{"compound": "cubic K2MgNpO6", "space_group": "Fm-3m, cubic", "method": "r²SCAN", "E_hull [meV atom⁻¹]": 127, "E_coh [eV/atom]": 4.86, "total density of states (TDOS) at EF [per eV per atom]": 0.95, "unenhanced Sommerfeld coefficient γ [mJ/(mol K²)]": 22.4, "crystal density [g/cm³]": 5.28, "E_form (SOC) [eV/atom]": -2.443}
{"compound": "monoclinic Ta12NbO33", "space_group": "C2, monoclinic", "method": "r²SCAN", "E_hull [meV atom⁻¹]": 25, "E_coh [eV/atom]": 7.27, "total density of states (TDOS) at EF [per eV per atom]": 0.16, "unenhanced Sommerfeld coefficient γ [mJ/(mol K²)]": 17.9, "crystal density [g/cm³]": 7.29, "E_form (SOC) [eV/atom]": -3.014}